Calculated properties

| Formula | Symmetry | Method | Remark | Result |
|---|---|---|---|---|
| Au2In | Pnma | DFT-r2SCAN | - | magnetic moment per formula unit 0.00 μB |
| BiSeBr (bismuth selenobromide) | Pnma | r2SCAN+D4 | - | magnetic moment per formula unit 0.00 μB |
| Fe2Co3Al | Cmmm | DFT-r2SCAN | - | magnetic moment per formula unit 10.00 μB |
| VSeCl | P-3m1 | r2SCAN+rVV10 | the magnetic order is undecided | total spin moment 0.00 μB/formula unit |
| Mn3Cr5Fe3Si5 | R3m | DFT-PBEsol | doubtful | total spin moment 0.21 μB per formula unit |
| CsPbBr3 (cesium lead bromide) | R-3m | HSEsol | - | M_tot 0.00 μB per formula unit |
| Sr5Bi2O2 | P4/mmm | r2SCAN+rVV10 | - | magnetic moment per formula unit 0.00 μB |
| Tl2HfSe3 | P21/m | r2SCAN+rVV10 | - | M_tot 0.00 μB per formula unit |
| CrPt2Ni | I-4m2 | DFT-PBEsol | - | magnetic moment 0.00 μB/formula unit |
| Sr3SbBr3 | P21/m | DFT-r2SCAN | - | total magnetic moment 0.00 μB/formula unit |
| Rb3GdBr2Cl4 | C2 | r2SCAN+rVV10 | - | magnetic moment per formula unit 7.0 μB |
| In15Se14 | R-3 | r2SCAN+rVV10 | - | magnetic moment per formula unit 0.00 μB |